Computed values

Formula; Space group; Theory; Result; expt.
Mn3NiP2; Pmc21; DFT (r2SCAN); "shear modulus G 68 GPa; Young's modulus 167 GPa"; -
TlCuHfSe3; Cmcm; DFT (r2SCAN); "shear modulus G 24 GPa; Young's modulus 60 GPa"; -
Zr3CuO; Cmcm; DFT (r2SCAN); "shear modulus G 69.2 GPa; Young's modulus 180 GPa; Poisson's ratio 0.30; crystal density 7.14 g/cc; hydrostatic bulk modulus 150 GPa; A^U 0.13"; -
ZnBeTe2; P-4m2; r²SCAN+rVV10; "shear modulus G 32 GPa; Young's modulus 81 GPa"; -
CaCrO(PO4); C2/c; r²SCAN+U; "shear modulus G 54.2 GPa; Young's modulus 143 GPa; Poisson's ratio 0.31; crystal density 3.76 g/cc; hydrostatic bulk modulus 125 GPa; A^U 4.0"; -
LaY2Mg3Ir2Pd; Amm2; DFT (r2SCAN); "shear modulus G 32.0 GPa; Young's modulus 85.4 GPa; Poisson's ratio 0.33; crystal density 7.58 g/cc; hydrostatic bulk modulus 86.0 GPa; A^U 0.39"; -
LiScSi2O6 clinopyroxene; C2/c; DFT (r2SCAN); "shear modulus G 66.1 GPa; Young's modulus 166 GPa; Poisson's ratio 0.25; crystal density 3.07 g/cc; hydrostatic bulk modulus 108 GPa; A^U 0.80"; bulk modulus 111 GPa (clinopyroxene HT-C2/c)
Sc3RhAl3Ge2; P-62m; DFT (r2SCAN); "shear modulus G 82.8 GPa; Young's modulus 200 GPa; Poisson's ratio 0.21; crystal density 4.94 g/cc; hydrostatic bulk modulus 113 GPa; A^U 0.16"; -
Ba3(BO3)P; P63/mmc; DFT (r2SCAN); "shear modulus G 29.9 GPa; Young's modulus 74.7 GPa; Poisson's ratio 0.25; crystal density 4.65 g/cc; hydrostatic bulk modulus 46.2 GPa; A^U 0.50"; -
Cs2SiCl6; Fm-3m; r²SCAN+rVV10; "shear modulus G 8 GPa; Young's modulus 21 GPa"; -
Mg2PdZn; Cmcm; DFT (r2SCAN); "shear modulus G 33.8 GPa; Young's modulus 88.3 GPa; Poisson's ratio 0.31; crystal density 5.37 g/cc; hydrostatic bulk modulus 75.3 GPa; A^U 0.21"; -
RbBSe3; P21/c; r²SCAN+rVV10; "shear modulus G 10.7 GPa; Young's modulus 27.0 GPa; Poisson's ratio 0.26; crystal density 4.19 g/cc; hydrostatic bulk modulus 18.3 GPa; A^U 1.6"; -